| Formula | Symmetry | System | Theory | Frequency of the softest of the zone-centre optic and cell-doubling modes from r2SCAN with van der Waals interactions [cm-1] |
|---|---|---|---|---|
| NaAuTe | P63/mmc | element: Na | r2SCAN+rVV10 | -13 |